Simulation summary

Ti4TaAl5(110) (P4/mmm), 5.9 Å film
functional: hybrid DFT (HSE06)
work function Φ: 4.2 eV

TaWSSe3 (P-3m1), substitutional P on the Se site (P(Se)) (site 2 of 3), 1 in 18
functional: DFT (r2SCAN)
remark: doubtful: it includes the strain energy of another functional's geometry
ΔE_sub: 1.4 eV

CsCaInCl6 (P312)
functional: r2SCAN+rVV10
E_above_hull: 41 meV atom⁻¹
cohesive energy of the solid: 3.62 eV per atom
volumetric mass density: 2.69 g/cm3

Li2USe3 (Cmmm)
functional: DFT (r2SCAN)
net spin moment: 0.0 μB per atom

InF2 (C2/m)
functional: DFT (r2SCAN)
average on-site harmonic force constant for indium: 191 N/m
average on-site harmonic force constant for fluorine: 95 N/m

Zn0.9375Mg0.0625Se/Ge on a (110) GaAs substrate
functional: HSE06 with spin–orbit coupling
valence-band offset (Zn0.9375Mg0.0625Se minus Ge): -1.61 eV
calculated bandgap of Zn0.9375Mg0.0625Se: 2.37 eV
calculated bandgap of Ge: 0.711 eV

Sr2Rh4GeBi3 (P-4m2)
functional: DFT (r2SCAN)
total spin mag. moment incl. SO coupling: 0.46 μB per formula unit

SrCaAuAs (F-43m)
functional: DFT-PBEsol
bulk modulus B: 52 GPa

PdCoO2/c-BN(001)
functional: DFT (r2SCAN)
interface energy per unit area: -1.89 J/m2

La10Si8O3 (P6/mmm)
functional: DFT (r2SCAN)
lightness (L*): 72
CIE 1976 a* coordinate: 4
CIELAB yellow-blue coordinate b*: 2
C* (CIELAB color): 4

P-6m2 TaN(10-10) on I4/m Ga2Te5(121)
functional: r2SCAN+rVV10
shortest interfacial contact distance: 2.02 Å
interface dipole (ID): 0.01 eV

MnFeAl2 (P4/mmm)
functional: DFT (r2SCAN)
3d-projected local density of states at the Fermi level per eV per manganese atom: 0.51
3d-projected local density of states at the Fermi level per eV per iron atom: 0.70
3p-projected local density of states at the Fermi level per eV per aluminum atom: 0.23

AgPaVS4 (Imma)
functional: DFT (r2SCAN)
principal component of the electric field gradient at the silver site: -8.52 ×10²¹ V/m²
EFG asymmetry parameter η at the Ag site: 0.02
principal component of the electric field gradient at the vanadium site: -1.47 ×10²¹ V/m²
EFG asymmetry parameter η at the V site: 0.98
V quadrupolar coupling constant CQ (absolute value): 1.85 MHz
highest nuclear quadrupole resonance frequency of vanadium: 0.356 MHz

CdGa4P4S (R3m), S on P's site, site 3a at 0 0 0.05, in the growth that favours it most
functional: r2SCAN with HSE06 band edges
E_form (EF at midgap): 0.31 eV

AgHgBr4 (C2/m)
functional: r2SCAN+rVV10
net spin moment: 0.0 μB per atom

LaAgTiO4 (P4/nmm), at 9 GPa
functional: hybrid DFT (HSE06)
calculated lowest direct band-gap energy E_dir: 4.108 eV